Crystal & Space group & Theory & Remark & Mixing energy relative to LaPb$_{3}$ and CaPb$_{3}$ in the Pm$\bar{3}$m structure [meV per atom] \\
\hline
CaLaPb6 & Fm-3m & HSE06 & doubtful: it includes the strain energy of another functional's geometry & -0.810 \\